First-principles data

Na2BaNpCl8 in P2/m by r²SCAN+U => magnetic moment 3.0 μB/formula unit
UPt2 in Cmcm by GGA-PBEsol (remark: other calculations of this phase find no net moment) => magnetic moment 1.05 μB/formula unit